| Crystal | Symmetry | Theory | Result |
|---|---|---|---|
| LiCaSn | P-6m2 | PET-OMat-S (machine-learned potential) | cell volume (9 atoms) 227.7 Å³ |
| Zn3MgCd2S2Se4 | P1, #1 | DFT-PBEsol | cell volume 283.7 Å³; number of atoms in the cell 12 |
| Rh3Ru | P63/mmc, #194 | DFT-r2SCAN | cell volume (8 atoms) 109.4 Å³ |
| ordered Ti0.5Zr0.5S2 | C2/c, #15 | MACE-MPA-0+D3(BJ) (machine-learned potential) | cell volume 499.1 Å³; number of atoms in the cell 24 |